We ran r2SCAN+rVV10 on the (102) facet of Cd3ZnS4 (I-42m) and found that its specific surface energy is 0.6 J/m2.
We ran r2SCAN+rVV10 on the (21-31) facet of Zr2Be17 (R-3m) and found that its specific surface energy is 3.0 J/m2.
We ran DFT (r2SCAN) on the (111) facet of wolframite-type magnesium molybdate and found that its specific surface energy is 0.8 J/m2.
We ran DFT (r2SCAN) on the (100) surface of Mn2FeOs (P4/mmm) and found that its specific surface energy is 2.4 J/m2.
We ran DFT (r2SCAN) on the (102) facet of sodium bismuth fluoride (P4/mmm) and found that its specific surface energy is 0.4 J/m2.
We ran LAK on the (100) facet of Tl3SeF (P21/m) (15.2 Å thin film) (remark: doubtful: it includes the strain energy of another functional's geometry) and found that its specific surface energy is 0.2 J/m2.
We ran r2SCAN+rVV10 on the (103) facet of NbAu3 (P4/mmm) and found that its specific surface energy is 1.7 J/m2.
We ran DFT (LDA) on the (11-20) facet of ScSH (P-6m2) (3.5 Å thin film) (remark: doubtful: it includes the strain energy of another functional's geometry) and found that its specific surface energy is 1.2 J/m2.
When the (10-10) facet of Mg3Ni5Pt (P6322) is calculated with DFT (r2SCAN), the specific surface energy is 1.8 J/m2.
When the (20-1) surface of SrSn(PO4)2 (C2/c) (ending in half a plane of Sr over O) is calculated with DFT (r2SCAN), the specific surface energy is 0.9 J/m2.
We ran r2SCAN+rVV10 on the (0001) surface of Bi2CdTe4 (R-3m) and found that its specific surface energy is 0.2 J/m2.
We ran DFT (r2SCAN) on the (101) facet of Sc2Os (Pnma) and found that its specific surface energy is 1.5 J/m2.
We ran r2SCAN+U+rVV10 on the (10-1) facet of C6H12CaMnO12 (C2/c) (outermost layer H (out of 3 H), subsurface 2 H (out of 3 H) and C) and found that its specific surface energy is 0.2 J/m2.
When the (20-1) facet of La3Ag2In4 (C2/m) (outermost layer a half-occupied layer of La, subsurface Ag) is calculated with DFT (r2SCAN), the specific surface energy is 1.0 J/m2.
When the (001) facet of Ca2W2N5 (C2/m) (17.1 Å thin film) is calculated with DFT (r2SCAN), the specific surface energy is 0.8 J/m2.
We ran hybrid DFT (HSE06) on the (100) facet of CaRhSiN (P4/nmm) (3.9 Å thin film) (remark: doubtful: it includes the strain energy of another functional's geometry) and found that its specific surface energy is 1.3 J/m2.